## Pd4Ge3As9 [R3]
r²SCAN results
net magnetic moment per formula unit: 0.00 μB

## Ti3Fe2Co2Sn [R-3m]
PBEsol results
total magnetic moment: 1.91 μB/formula unit

## CaCd2Zn [Cmcm]
r²SCAN results
net moment per formula unit: 0.00 μB

## FeOCl-type scandium oxychloride
HSE06 results
magnetic moment per formula unit: 0.00 μB

## Al31Ge16SbS16 [P2]
r2SCANh results
magnetic moment: 0.00 μB per formula unit

## lithium iron bromide (LiFeBr<sub>4</sub>) [I-4, no. 82]
PBEsol results
remark: other calculations of this phase find no net moment
total magnetic moment: 5.00 μB/formula unit

## alpha-CoI2 [P-3m1]
vdW-DF3-opt2 results
remark: in its own antiferromagnetic order
net magnetic moment: 0.00 μB/formula unit

## HgZnSi<sub>2</sub>As<sub>4</sub> [I-42m, no. 121]
r²SCAN results
magnetic moment: 0.00 μB per formula unit

## lithium thallium oxide (LiTlO) [R-3m, no. 166]
r²SCAN results
net magnetic moment: 0.00 μB/formula unit

## manganese cobalt chromium oxide (MnCoCr<sub>4</sub>O<sub>8</sub>) [F-43m, no. 216]
PBE+U results
net magnetic moment: 4.00 μB/formula unit

## nickel iridium sulfide (Ni<sub>3</sub>IrS<sub>8</sub>) [P-3m1, no. 164]
r²SCAN results
total spin moment: 0.00 μB per formula unit

## Ir-Rh-Co compound IrRhCo<sub>2</sub> [Cm, no. 8]
TPSS results
remark: another spin order may be lower
magnetic moment: 2.83 μB per formula unit

## iron indium telluride (FeIn<sub>2</sub>Te<sub>4</sub>) [I-4, no. 82]
r2SCAN+rVV10 results
net moment per formula unit: 0.00 μB

## potassium lithium tantalum telluride (KLiTa<sub>4</sub>Te<sub>3</sub>) [P4/mmm, no. 123]
r²SCAN results
total magnetic moment: 0.00 μB per formula unit

## RhCo3N [Pm-3m]
SCAN+rVV10 results
total magnetic moment: 6.48 μB/formula unit

## Rh-Co-Ir compound RhCo<sub>5</sub>Ir<sub>3</sub> [Imm2, no. 44]
PBEsol results
remark: doubtful; another spin order may be lower
magnetic moment: 1.32 μB per formula unit